Simulation summary

* Sc$_2$ZnGa$_2$ (P4/mbm, No. 127): r2SCAN meta-GGA DOS at E$_F$ 0.43 per eV per atom
* YMnCoGe2 (I-4m2): r2SCAN meta-GGA DOS at E$_F$ 0.12 per eV per atom
* PtRh$_2$Te$_2$ (Ibam, No. 72): r2SCAN meta-GGA DOS at E$_F$ 0.30 per eV per atom
* NiRuSi (Pnma): r2SCAN meta-GGA DOS at E$_F$ 0.66 per eV per atom
* MnPtAu6 (C2/m): r2SCAN meta-GGA DOS at E$_F$ 0.33 per eV per atom
* La$_2$Ni$_3$CuSn$_4$ (P-4m2, No. 115): r2SCAN meta-GGA DOS at E$_F$ 0.50 per eV per atom
* MnPd$_3$ (Fm-3m, No. 225): r2SCAN meta-GGA DOS at E$_F$ 0.29 per eV per atom
* Sr$_5$Pt$_2$Au$_2$ (Cmce, No. 64): r2SCAN meta-GGA DOS at E$_F$ 0.43 per eV per atom
* Sc$_8$Ag$_2$Zn (C2/m, No. 12): r2SCAN meta-GGA DOS at E$_F$ 0.41 per eV per atom
* Ta$_6$CrRu (I4/mmm, No. 139): r2SCAN meta-GGA DOS at E$_F$ 0.57 per eV per atom
* Ba3ScTi2O9 (P-3m1): r2SCAN meta-GGA DOS at E$_F$ 0.34 per eV per atom
* Y$_3$Mn$_4$Ge$_4$ (Immm, No. 71): r2SCAN meta-GGA DOS at E$_F$ 0.55 per eV per atom
* Nb$_5$FeRu$_{10}$B$_4$ (P4/m, No. 83): r2SCAN meta-GGA DOS at E$_F$ 0.31 per eV per atom
* Sr$_3$CaAl$_8$ (R3m, No. 160): r2SCAN meta-GGA DOS at E$_F$ 0.45 per eV per atom
* Sr$_9$In$_3$N$_2$ (P-3m1, No. 164): r2SCAN meta-GGA DOS at E$_F$ 0.12 per eV per atom
* Ca$_2$Pd$_3$Bi$_4$ (I4/mmm, No. 139): r2SCAN+rVV10 DOS at E$_F$ 0.42 per eV per atom
* Cu2SbAs (Amm2): r2SCAN meta-GGA DOS at E$_F$ 0.35 per eV per atom
* Sc$_2$Ir$_3$Si$_5$ (Ibam, No. 72): r2SCAN meta-GGA DOS at E$_F$ 0.34 per eV per atom
* Sc4Cu2ZnGa (R-3m): r2SCAN meta-GGA DOS at E$_F$ 0.63 per eV per atom
* ZrNb$_4$Ru$_5$ (P4/mmm, No. 123): r2SCAN meta-GGA DOS at E$_F$ 1.02 per eV per atom
* Ti$_5$Rh$_4$Cu (P4/mmm, No. 123): r2SCAN meta-GGA DOS at E$_F$ 0.98 per eV per atom
* Nb2Zn (P42/mnm): r2SCAN meta-GGA DOS at E$_F$ 0.81 per eV per atom
* Sc$_2$NiGe$_3$ (Cm, No. 8): r2SCAN meta-GGA DOS at E$_F$ 0.60 per eV per atom
* KCuTeSe$_3$ (P2$_1$/m, No. 11): r2SCAN+rVV10 DOS at E$_F$ 0.15 per eV per atom
* Mg5AgAu6 (Immm): r2SCAN meta-GGA DOS at E$_F$ 0.26 per eV per atom
* CrPtZn$_2$ (Fm-3m, No. 225): r2SCAN meta-GGA DOS at E$_F$ 0.22 per eV per atom
* Ti2Co2Pd (P4/mbm): r2SCAN meta-GGA DOS at E$_F$ 0.52 per eV per atom
* La$_6$RuRh (R-3, No. 148): r2SCAN meta-GGA DOS at E$_F$ 0.94 per eV per atom
* Pd2Pt7CuSb2 (Cmmm): r2SCAN meta-GGA DOS at E$_F$ 0.65 per eV per atom
* WFe$_4$Al (F-43m, No. 216): r2SCAN meta-GGA DOS at E$_F$ 0.61 per eV per atom
* AcZrAsO$_2$ (Cmcm, No. 63): r2SCAN meta-GGA DOS at E$_F$ 0.010 per eV per atom
* YFe2Co (R-3m): r2SCAN meta-GGA DOS at E$_F$ 0.46 per eV per atom